crystal	space group	system	theory	lowest optical phonon at the zone centre (negative if imaginary) [cm⁻¹]
orthorhombic Li2SnO3	#65	+2.4% uniaxial strain along [100], other dimensions held	DFT-LDA	206.6
trigonal ZnSbAs	#156	on the lattice of HgSbAs	HSE06 hybrid DFT	29.34
B19 TiAu	-	+1% biaxial strain in the (001) plane	HSE06 hybrid DFT	73.32
tetragonal TaNb2W3	#123	-	DFT (PBEsol)	72.18
rhombohedral In3As2	#166	-	HSE06 hybrid DFT	53.20
V2Pt	Fmmm	-	PET-MAD-S 1.6 (machine-learned potential)	136.0
tetragonal TiNbZn2	#123	+2% uniaxial strain along [100]	r2SCAN meta-GGA	145.9
HfZrTiO6	P3m1	-	rVV10	-242.4
monoclinic In3GaAs3Sb	#6	on the lattice of In3GaP3Sb	PET-MAD-S 1.6 (machine-learned potential)	25.60
cubic PtPb2	#225	-	LDA+SOC	99.78
trigonal BaRu2O6	#162	-	SevenNet-l3i5 (machine-learned potential)	87.54
orthorhombic CaNiSi2	#63	-	SevenNet-l3i5 (machine-learned potential)	88.12